{"formula": "potassium silver vanadium oxide KAg₂VO₄", "sg": "I4̄2m, no. 121", "xc": "SevenNet-l3i5 (machine-learned potential)", "unit-cell volume [Å³]": 255.9, "number of formula units Z": 2, "volume per atom [Å³]": 15.99}
{"formula": "ScCu4Au", "sg": "P63mc", "xc": "r2SCAN", "unit-cell volume (12 atoms) [Å³]": 164.8}
{"formula": "NaLi4Cu3F12", "sg": "Im-3", "xc": "r2SCAN", "unit-cell volume (Z = 2) [Å³]": 397.2}
{"formula": "Sr5In2As", "sg": "I4/mcm", "xc": "r2SCAN", "unit-cell volume [Å³]": 1154, "number of formula units Z": 4}
{"formula": "strontium palladium gold germanide SrPdAuGe₂", "sg": "F222, no. 22", "xc": "PBEsol", "unit-cell volume [Å³]": 403.0, "number of atoms in the cell": 20}
{"formula": "TaTiSiC3", "sg": "P3m1", "xc": "HSE06", "unit-cell volume (6 atoms) [Å³]": 74.50}
{"formula": "Ba₂OSe", "sg": "P4/nmm, no. 129", "xc": "HSE06+D3", "unit-cell volume (Z = 2) [Å³]": 224.1, "volume per atom [Å³]": 28.01}
{"formula": "hcp Mg", "sg": "P6₃/mmc, no. 194", "xc": "r2SCANh", "unit-cell volume [Å³]": 45.10, "number of atoms in the cell": 2}
{"formula": "Zn₈S₃O₂SeTe₂", "sg": "Pmm2, no. 25", "xc": "r2SCAN", "unit-cell volume [Å³]": 316.3, "number of formula units Z": 1}
{"formula": "Ta-Fe-Al compound TaFe₂Al", "sg": "P4/mmm, no. 123", "xc": "WC", "unit-cell volume [Å³]": 51.19, "number of formula units Z": 1}
{"formula": "BaBeAsO₄F", "sg": "Cc, no. 9", "xc": "r2SCAN+rVV10", "unit-cell volume (32 atoms) [Å³]": 418.9}
{"formula": "Pb₅TeSe₄", "sg": "P1̄, no. 2", "xc": "PBEsol", "unit-cell volume [Å³]": 293.5, "number of formula units Z": 1, "volume per atom [Å³]": 29.35}
{"formula": "BaCa3Pt", "sg": "Pm-3m", "xc": "r2SCAN", "unit-cell volume (Z = 1) [Å³]": 191.1}
{"formula": "Nb2WMoO8", "sg": "Cmmm", "xc": "r2SCAN+D3(BJ)", "unit-cell volume (24 atoms) [Å³]": 275.9}
{"formula": "VCs₂I₃F", "sg": "Immm, no. 71", "xc": "HSEsol", "unit-cell volume [Å³]": 497.0, "number of atoms in the cell": 14}
{"formula": "Al₂GaBP₄", "sg": "Pmm2, no. 25", "xc": "MS0", "unit-cell volume [Å³]": 144.5, "number of atoms in the cell": 8}